formula, symmetry, case, experiment, theory, remark, result
Ta11MoSi24 (21-1), C2, -, -, r2SCAN meta-GGA, -, surface energy 2.08 J/m²
WCoB (210), Pnma, without spin polarization, -, r2SCAN meta-GGA, -, surface energy 3.41 J/m²
ordered Ga0.8Al0.2Sb, I-4, -, -, HSE06 hybrid DFT, -, lowest optical phonon at the zone centre (negative if imaginary) 72.92 cm⁻¹
Sr2Cu2Al, R-3m, -, -, PET-OMat-S (machine-learned potential), -, lowest optical phonon at the zone centre (negative if imaginary) 47.12 cm⁻¹
C6H24Br2N4O2, P2_1/c, -, -, r2SCAN+rVV10, -, mean Bader basin volume (C) 7.7 Å³; mean Bader basin volume (H) 4.6 Å³; mean Bader basin volume (O) 19.0 Å³; mean Bader basin volume (N) 12.6 Å³; mean Bader basin volume (Br) 41.9 Å³
Be2SeS, P3m1, (11-20) surface, -, r2SCAN meta-GGA, -, surface ionization energy 6.25 eV
RbScO2, P4/nmm, under 3 GPa, -, r2SCAN+D3(BJ), -, static dielectric constant 7.6
AgF2, P4_12_12, -, AgF2 (Pbca): formation enthalpy = -360 kJ/mol (298 K), PBE0, -, formation energy -1.16 eV per atom
Cs6ZnBr8, R-3, -, -, r2SCAN+rVV10, -, electron effective mass 0.68 electron masses
L21 NdAg2In, -, -, -, r2SCAN meta-GGA, -, elastic constant (C11) 101 GPa; elastic constant (C12) 68.4 GPa; elastic constant (C44) 32.8 GPa
Al2TeO6, P-31m, -3% biaxial strain in the (11-20) plane, -, HLE16, -, theoretical band gap 2.16 eV
Rb3ScNp2S6, C2/m, -, -, r2SCAN+rVV10, -, site moments (Sc) 0.06 μB; site moments (Np) 3.62 μB
InAl2SnSe6, C2/c, -, -, r2SCAN+rVV10, -, nearest neighbours (Al–Se) 2.37 Å; nearest neighbours (In–Se) 2.70 Å; nearest neighbours (Sn–Se) 2.75 Å
TiRuRhSn, F-43m, -, -, r2SCAN meta-GGA, -, site moments (Ti) 0.10 μB; site moments (Ru) 0.46 μB; site moments (Rh) 0.45 μB
amorphous Sb12Si7Se70.5S10.5, -, -, -, a learned potential, the network and its density may be an artifact of the potential, density 4.053 g/cm³; number density 32.285 atoms/nm³
C16H10F2O3, P-1, -, -, r2SCAN+rVV10 shifted to the HSE06 gap, -, refractive index at long wavelengths 1.88; electronic permittivity 3.55; refractive index at 589 nm 1.98; birefringence at long wavelengths 0.557; birefringence at 589 nm 0.699; Abbe number 10